DFT results

r²SCAN+rVV10 gives NbHTe2 (#160) an average in-plane electron effective mass of 0.50 mₑ.